Compound & Symmetry & Theory & Result \\
\hline
BaPbAlNbO6 & F-43m & DFT (r2SCAN) & density 7.52 g/cm³; energy above competing phases 45 meV/atom; cohesive energy 5.98 eV/atom \\
WMoS4 & P-6m2, No. 187 & r²SCAN+D4 & mean electron mass 0.71 electron masses \\
NdNbO4 & C2/c & DFT (r2SCAN) & density 6.22 g/cm³; energy above competing phases -95 meV/atom \\
ThCl2F2 & P21/m, No. 11 & r²SCAN+rVV10 & net moment 0.00 μB per atom \\